{"compound": "C12H26Cl4N2O2Pt", "space_group": "P-1, #2", "method": "r²SCAN+rVV10", "electric field gradient V_zz at N [×10²¹ V/m²]": -3.28, "N quadrupolar asymmetry parameter η_Q": 0.73, "absolute value of the nuclear quadrupole coupling constant of nitrogen [MHz]": 1.62, "highest nuclear quadrupole resonance frequency of nitrogen [MHz]": 1.51, "electric field gradient V_zz at O [×10²¹ V/m²]": 15.7, "O quadrupolar asymmetry parameter η_Q": 0.41}
{"compound": "Ag2 Al1 In1 Se4", "space_group": "I-4, #82", "method": "r²SCAN+rVV10", "electron effective mass m_n* (density of states) [m_0]": 0.13, "effective density of states in the conduction band at 300 K [cm^-3]": 1.1e+18, "energy of the next conduction band above the lowest one [eV]": 1.77, "effective mass of holes [m_0]": 1.0, "m_dh* [m_0]": 1.5, "effective density of states at the valence band edge at 300 K [cm^-3]": 4.5e+19}
{"compound": "ordered Mg0.25Cd0.75Te", "space_group": "P-43m, #215", "system": "Mg_Cd center, in the growth that favours it most", "method": "r²SCAN+rVV10 with HSE06 band edges", "midgap formation energy [eV]": 0.01}
{"compound": "Ag6Te2Se", "space_group": "C2/m", "method": "r²SCAN + spin-orbit coupling", "remark": "The undoped crystal's own electrons and holes change the coefficient by 10 μV/K or more up to 10¹⁹ per cm³ at 300 K, up to 10²⁰ at 600 K and up to 10²⁰ at 900 K, and the second set's often at heavier doping and lower temperature too. Those values, of which some even have their sign reversed, hang on the gap, and on giving electrons and holes the same relaxation time. r2SCAN usually makes a gap too narrow. HSE06 gives these bands a gap of 0.07 eV", "relaxation-time-normalized electrical conductivity of the undoped crystal along its most conductive axis at 300 K [×10¹⁸ per Ω m s]": 0.58, "relaxation-time-normalized electrical conductivity of the undoped crystal along its most conductive axis at 600 K [×10¹⁸ per Ω m s]": 2.4, "relaxation-time-normalized electrical conductivity of the undoped crystal along its most conductive axis at 900 K [×10¹⁸ per Ω m s]": 4.9, "undoped electrical conductivity normalised by relaxation time τ (second principal axis, 300 K) [×10¹⁸ per Ω m s]": 0.37, "undoped electrical conductivity normalised by relaxation time τ (second principal axis, 600 K) [×10¹⁸ per Ω m s]": 1.9, "undoped electrical conductivity normalised by relaxation time τ (second principal axis, 900 K) [×10¹⁸ per Ω m s]": 4.1}
{"compound": "beta-HfMo2O8", "space_group": "C2/c", "system": "Hf vacancy, in the growth that favours it most", "method": "r²SCAN with HSE06 band edges", "ΔE_f(q = +3) with the Fermi energy at the VBM [eV]": 3.43, "ΔE_f(q = +1) with the Fermi energy at the VBM [eV]": 5.90, "ΔE_f(q = 0) with the Fermi energy at the VBM [eV]": 7.45, "ΔE_f(q = -1) with the Fermi energy at the VBM [eV]": 9.30, "ΔE_f(q = -2) with the Fermi energy at the VBM [eV]": 11.54, "ΔE_f(q = -4) with the Fermi energy at the VBM [eV]": 15.78}
{"compound": "W2Mn3Si", "space_group": "P63/mmc", "method": "r²SCAN + spin-orbit coupling", "magnetocrystalline anisotropy constant [MJ/m³]": 6.32, "MCA energy [meV per magnetic atom]": 1.0}
{"compound": "In1 Ir1 O1", "space_group": "P-3, #147", "method": "r2SCAN meta-GGA", "crystal density [g/cm³]": 12.41, "energy relative to competing phases [meV/atom]": 185, "atomisation energy per atom [eV atom⁻¹]": 5.01, "Fermi-level density of states [per eV per atom]": 0.29}
{"compound": "C8H12", "space_group": "C2/c, #15", "system": "at 6 GPa", "method": "PBEsol+D3(BJ)", "harmonic mean of the directional hole effective masses [m_0]": 4.245}
{"compound": "Co2 Ni4 P6 Sr3", "space_group": "Immm, #71", "method": "r2SCAN meta-GGA", "maximum sphere-projected spin moment [Bohr magnetons]": 1.11}
{"compound": "C7 Nb2 Ta3 V2", "space_group": "R3m, #160", "method": "PET-OMAD-S (machine-learned potential)", "elastic constant C44 [GPa]": 198.2, "Poisson's ratio (Voigt–Reuss–Hill average)": 0.265}
{"compound": "orthorhombic CrVO4", "space_group": "Cmcm, #63", "method": "r²SCAN+U with the gap of HSE06, with independent particles", "optical constant k of the film at 193 nm": 1.44, "film refractive index at 193 nm": 2.52}
{"compound": "TaNb4Cu4Si4", "space_group": "I4/m", "system": "neutral Cu vacancy, 26-atom cell", "method": "HSE06 hybrid DFT", "electronic DOS in a window of about ±0.4 eV centered on the Fermi energy [states/eV per atom]": 0.269}